First-principles data

Pt₅Rh [#65] was studied in r²SCAN+SOC, where its spin-only magnetisation equals 0.38 T.
Br₈Mn₂Rb₃ [#166] was studied in r²SCAN+U+rVV10, where its V_zz(Mn) equals -2.67 ×10²¹ V/m², its η_Q(Mn) equals 0.00, its magnitude of e²qQ/h at the Mn site equals 21.3 MHz and its max. NQR freq. (Mn) equals 6.40 MHz.